DFT results

Compound	Space group	System	Theory	Longest As–X distance (X = first-shell neighbor) [Å]	avg. transverse strain ε_T [%]
As2Se3	C2/m	-1.5% uniaxial strain along [010]	r²SCAN+D3(BJ)	2.852	0.588